Simulation summary

| Formula | Symmetry | measured | Method | Remark | Result |
|---|---|---|---|---|---|
| rhombohedral ABBF | R3, No. 146 | - | r2SCAN+rVV10 | - | gap slope with pressure 187 meV/GPa; calculated gap slope with log volume -6.30 eV; calculated least direct gap slope with log volume -6.48 eV; hydrostatic bulk modulus 33.6 GPa |
| orthorhombic potassium copper hafnium fluoride (KCuHfF₇) | Cmcm, No. 63 | - | DFT (r2SCAN) | - | gap slope with pressure -35.2 meV/GPa; calculated gap slope with log volume 2.01 eV; calculated least direct gap slope with log volume 2.00 eV; log moment slope with log volume 0.18; hydrostatic bulk modulus 57.0 GPa |
| orthorhombic Na₂Pd(NO₂)₄ | Pna2₁, No. 33 | - | DFT (r2SCAN) | - | gap slope with pressure -68.4 meV/GPa; calculated gap slope with log volume 1.75 eV; calculated least direct gap slope with log volume 2.46 eV; hydrostatic bulk modulus 25.5 GPa |
| SrRhF6 | Fm-3m | - | DFT (r2SCAN) | - | gap slope with pressure -7.9 meV/GPa; calculated gap slope with log volume 0.41 eV; calculated least direct gap slope with log volume 0.41 eV; log moment slope with log volume 0.06; hydrostatic bulk modulus 51.6 GPa |
| monoclinic Pb₂Ti₄O₉F₂ | C2/m, No. 12 | - | DFT (r2SCAN) | - | gap slope with pressure 1.7 meV/GPa; calculated gap slope with log volume -0.22 eV; calculated least direct gap slope with log volume -1.26 eV; hydrostatic bulk modulus 124 GPa |
| triclinic RuP₂O₇ | P1̄, No. 2 | - | DFT (r2SCAN) | - | gap slope with pressure 20.3 meV/GPa; calculated gap slope with log volume -1.13 eV; calculated least direct gap slope with log volume -0.80 eV; log moment slope with log volume 0.01; hydrostatic bulk modulus 55.8 GPa |
| triclinic C₁₅H₁₁NO₄ | P1̄, No. 2 | - | r2SCAN+rVV10 | - | gap slope with pressure -174 meV/GPa; calculated gap slope with log volume 2.44 eV; calculated least direct gap slope with log volume 2.42 eV; hydrostatic bulk modulus 14.0 GPa |
| tetragonal zinc nickel oxide (ZnNi₂O₄) | I4₁/amd, No. 141 | - | r2SCAN+U | - | gap slope with pressure 0.7 meV/GPa; calculated gap slope with log volume -0.13 eV; calculated least direct gap slope with log volume -0.42 eV; log moment slope with log volume 1.07; hydrostatic bulk modulus 182 GPa |
| monoclinic MnCrGeF₆ | Cc, No. 9 | - | r2SCAN+U | - | gap slope with pressure -115 meV/GPa; calculated gap slope with log volume 1.61 eV; calculated least direct gap slope with log volume 1.60 eV; log moment slope with log volume 0.02; hydrostatic bulk modulus 14.1 GPa |
| monoclinic potassium dysprosium copper selenide (K₂Dy₄Cu₄Se₉) | C2/m, No. 12 | - | DFT (r2SCAN) | 4f levels left out | gap slope with pressure -47.6 meV/GPa; calculated gap slope with log volume 2.42 eV; calculated least direct gap slope with log volume 1.86 eV; hydrostatic bulk modulus 50.7 GPa |
| C6H7BrO4 | P21 | - | r2SCAN+rVV10 | - | gap slope with pressure -32.1 meV/GPa; calculated gap slope with log volume 0.34 eV; calculated least direct gap slope with log volume -0.02 eV; hydrostatic bulk modulus 10.5 GPa |
| trigonal BaGeV₂O₈ | P3̄, No. 147 | - | DFT (r2SCAN) | - | gap slope with pressure 3.7 meV/GPa; calculated gap slope with log volume -0.14 eV; hydrostatic bulk modulus 37.7 GPa |
| orthorhombic iron(II,III) oxide | Imma, No. 74 | Fe3O4 (Fd-3m): bulk modulus = 183.4 GPa | r2SCAN+U | - | gap slope with pressure -11.7 meV/GPa; calculated gap slope with log volume 2.22 eV; calculated least direct gap slope with log volume 1.98 eV; log moment slope with log volume 0.13; hydrostatic bulk modulus 189 GPa |
| InMoO4 | Cmmm | - | r2SCAN+U | - | gap slope with pressure 2.2 meV/GPa; calculated gap slope with log volume -0.46 eV; calculated least direct gap slope with log volume -0.75 eV; log moment slope with log volume 0.36; hydrostatic bulk modulus 205 GPa |
| orthorhombic Mo₂O₄(P₂O₇) | Pnma, No. 62 | - | DFT (r2SCAN) | - | gap slope with pressure -4.6 meV/GPa; calculated gap slope with log volume 0.11 eV; calculated least direct gap slope with log volume 0.31 eV; hydrostatic bulk modulus 24.6 GPa |
| BaHf2F10 | C2/c | - | DFT (r2SCAN) | - | gap slope with pressure 61.5 meV/GPa; calculated gap slope with log volume -2.51 eV; calculated least direct gap slope with log volume -2.86 eV; hydrostatic bulk modulus 40.9 GPa |
| TiTaSbO6 | P-1 | - | DFT (r2SCAN) | - | gap slope with pressure 12.1 meV/GPa; calculated gap slope with log volume -1.39 eV; calculated least direct gap slope with log volume -1.77 eV; hydrostatic bulk modulus 115 GPa |
| C2H8N4O4Se | P-1 | - | r2SCAN+rVV10 | - | gap slope with pressure -100 meV/GPa; calculated gap slope with log volume 1.68 eV; calculated least direct gap slope with log volume 0.84 eV; hydrostatic bulk modulus 16.8 GPa |
| hexagonal cesium magnesium iodide | P6₃/mmc, No. 194 | - | r2SCAN+rVV10 | - | gap slope with pressure -74.5 meV/GPa; calculated gap slope with log volume 1.13 eV; calculated least direct gap slope with log volume 0.85 eV; hydrostatic bulk modulus 15.2 GPa |
| rhombohedral copper germanate | R3̄, No. 148 | CuGeO3 (Pmma): bulk modulus = 40 GPa | DFT (r2SCAN) | - | gap slope with pressure -3.1 meV/GPa; calculated gap slope with log volume 0.23 eV; calculated least direct gap slope with log volume -0.30 eV; log moment slope with log volume -0.02; hydrostatic bulk modulus 74.2 GPa |
| hexagonal lithium iodate | - | bulk modulus = 33.53 GPa (hexagonal, 293 K, adiabatic, Hill average from single-crystal elastic constants, ultrasonic pulse) | DFT (r2SCAN) | - | gap slope with pressure -75.5 meV/GPa; calculated gap slope with log volume 2.57 eV; calculated least direct gap slope with log volume 2.47 eV; hydrostatic bulk modulus 34.1 GPa |
| rhombohedral sodium dysprosium sulfide (NaDyS₂) | R3̄m, No. 166 | - | DFT (r2SCAN) | 4f levels left out | gap slope with pressure -45.5 meV/GPa; calculated gap slope with log volume 2.21 eV; calculated least direct gap slope with log volume 1.50 eV; hydrostatic bulk modulus 48.7 GPa |
| monoclinic Zn₂(O₂)F₄ | C2/m, No. 12 | - | r2SCAN+rVV10 | - | gap slope with pressure 145 meV/GPa; calculated gap slope with log volume -3.55 eV; calculated least direct gap slope with log volume -1.99 eV; log moment slope with log volume -0.01; hydrostatic bulk modulus 24.5 GPa |
| triclinic magnesium pyrosulfate | P1̄, No. 2 | - | DFT (r2SCAN) | - | gap slope with pressure 88.3 meV/GPa; calculated gap slope with log volume -2.84 eV; calculated least direct gap slope with log volume -2.84 eV; hydrostatic bulk modulus 32.2 GPa |
| orthorhombic dicalcium ruthenate | Pbca, No. 61 | - | DFT (r2SCAN) | - | gap slope with pressure -16.6 meV/GPa; calculated gap slope with log volume 2.25 eV; calculated least direct gap slope with log volume 1.70 eV; log moment slope with log volume 0.56; hydrostatic bulk modulus 136 GPa |
| C10H2F4 | P21/c | - | r2SCAN+rVV10 | - | gap slope with pressure -51.7 meV/GPa; calculated gap slope with log volume 0.64 eV; calculated least direct gap slope with log volume 0.78 eV; hydrostatic bulk modulus 12.3 GPa |
| rhombohedral sodium barium niobium oxide (NaBa₃NbO₆) | R3̄c, No. 167 | - | DFT (r2SCAN) | - | gap slope with pressure 14.5 meV/GPa; calculated gap slope with log volume -1.34 eV; calculated least direct gap slope with log volume -1.34 eV; hydrostatic bulk modulus 92.2 GPa |
| monoclinic Zn₂(BO₃)(OH) | P2₁, No. 4 | - | DFT (r2SCAN) | - | gap slope with pressure 58.5 meV/GPa; calculated gap slope with log volume -1.14 eV; calculated least direct gap slope with log volume -1.58 eV; hydrostatic bulk modulus 19.5 GPa |
| monoclinic strontium calcium telluride (Sr₅CaTe₆) | C2/m, No. 12 | - | r2SCAN+rVV10 | - | gap slope with pressure -68.7 meV/GPa; calculated gap slope with log volume 2.56 eV; calculated least direct gap slope with log volume 1.59 eV; hydrostatic bulk modulus 37.3 GPa |
| rhombohedral silver ruthenium fluoride (AgRuF₆) | R3̄, No. 148 | - | DFT (r2SCAN) | - | gap slope with pressure -89.3 meV/GPa; calculated gap slope with log volume 1.48 eV; calculated least direct gap slope with log volume 0.89 eV; log moment slope with log volume 0.14; hydrostatic bulk modulus 16.6 GPa |
| triclinic iron indium tin oxide (Fe₂InSnO₆) | P1, No. 1 | - | r2SCAN+U | - | gap slope with pressure 12.5 meV/GPa; calculated gap slope with log volume -2.27 eV; calculated least direct gap slope with log volume -2.94 eV; log moment slope with log volume 0.14; hydrostatic bulk modulus 182 GPa |
| orthorhombic bismuth chromite | - | - | r2SCAN+U | - | gap slope with pressure 8.6 meV/GPa; calculated gap slope with log volume -1.63 eV; calculated least direct gap slope with log volume 1.22 eV; log moment slope with log volume 0.25; hydrostatic bulk modulus 191 GPa |